At the DFT (r2SCAN) level, MgTaSn (P4/nmm) shows a Fermi-level density of states of 0.36 per eV per atom.

According to DFT (r2SCAN), Ca<sub>2</sub>TiPt<sub>4</sub>Ge<sub>3</sub> (P-4m2) has a Fermi-level density of states of 0.52 per eV per atom.